{"compound": "orthorhombic Cu2Ge2SSe3", "space_group": "Cmmm, No. 65", "method": "DFT-PBEsol", "density of states within about 0.2 eV of the Fermi level [states/eV per atom]": 0.491}
{"compound": "orthorhombic YNiGe", "space_group": "Pnma, No. 62", "method": "DFT-r2SCAN", "elastic constant (C11) [GPa]": 173, "elastic constant (C12) [GPa]": 55.2, "elastic constant (C13) [GPa]": 71.6, "elastic constant (C22) [GPa]": 218, "elastic constant (C23) [GPa]": 98.0, "elastic constant (C33) [GPa]": 179}
{"compound": "monoclinic lithium beryllium silicate", "space_group": "Pc, No. 7", "method": "r2SCAN+rVV10", "bulk modulus [GPa]": 119}
{"compound": "(001) tetragonal Sc3Pd2Au4 surface", "space_group": "I4/mmm, No. 139", "method": "DFT-r2SCAN", "surface energy [J/m2]": 1.39}
{"compound": "Ni3InAs", "space_group": "Pbcm", "method": "DFT-r2SCAN", "interband ε2 (0.5 eV)": 82, "interband ε2 (0.75 eV)": 52, "interband ε2 (1 eV)": 39, "interband ε2 (1.25 eV)": 29, "interband ε2 (1.5 eV)": 21, "interband ε2 (2 eV)": 15}
{"compound": "cubic Ba3PtO", "space_group": "Pm-3m, No. 221", "method": "r2SCAN+rVV10", "shear modulus [GPa]": 14, "Young's modulus [GPa]": 37}
{"compound": "ZnPdTeO6", "space_group": "P-31c", "system": "electrons", "method": "HSE06 with spin–orbit coupling", "highest power factor over relaxation time (300 K) [×10¹⁰ W/(m K² s)]": 23, "highest power factor over relaxation time (600 K) [×10¹⁰ W/(m K² s)]": 38, "highest power factor over relaxation time (900 K) [×10¹⁰ W/(m K² s)]": 45}
{"compound": "fluorite-type lanthanum dihydride", "method": "DFT-r2SCAN", "net magnetic moment [μB/atom]": 0.00}
{"compound": "C7H16ClN3SSn", "space_group": "P-1", "method": "r2SCAN+rVV10", "field gradient Vzz (Sn) [×10²¹ V/m²]": -36.2, "field gradient's asymmetry (Sn)": 0.60, "field gradient Vzz (S) [×10²¹ V/m²]": 17.3, "field gradient's asymmetry (S)": 0.83, "quadrupole coupling size (S) [MHz]": 29.0, "highest NQR line (S) [MHz]": 16.1}
{"compound": "monoclinic CrFeGe2", "space_group": "P2_1, No. 4", "method": "DFT-r2SCAN", "mean Bader charge (Cr) [e]": 0.62, "mean Bader charge (Fe) [e]": 0.16, "mean Bader charge (Ge) [e]": -0.39}
{"compound": "amorphous indium aluminum zinc tin oxide (Al/(In+Al+Zn+Sn) = 0.21, Zn/(In+Al+Zn+Sn) = 0.16, Sn/(In+Al+Zn+Sn) = 0.1)", "method": "r2SCAN+rVV10", "remark": "a learned potential made the glass; this method failed its lab check; its conductivities tend to be low", "Allen-Feldman thermal conductivity (100 K) [W/(m K)]": 0.423, "Allen-Feldman thermal conductivity (150 K) [W/(m K)]": 0.564, "Allen-Feldman thermal conductivity (200 K) [W/(m K)]": 0.665, "Allen-Feldman thermal conductivity (250 K) [W/(m K)]": 0.735, "Allen-Feldman thermal conductivity (400 K) [W/(m K)]": 0.844, "Allen-Feldman thermal conductivity (500 K) [W/(m K)]": 0.877}
{"compound": "α-AgF2", "space_group": "Pbca", "experimental value": "density 5.942 g/cm³ (293 K)", "method": "DFT-r2SCAN", "energy above hull [meV/atom]": 0.0, "cohesive energy [eV/atom]": 2.87, "density [g/cm³]": 5.79}